DFT results

Within r²SCAN+U, TlNiAu2O6 (C2/c) is found to have an effective density of valence states at 300 K of 8.3e+19 per cm³, a distance to the next valence band of its spin of 0.00 eV and a distance to the valence top of the other spin of 0.05 eV.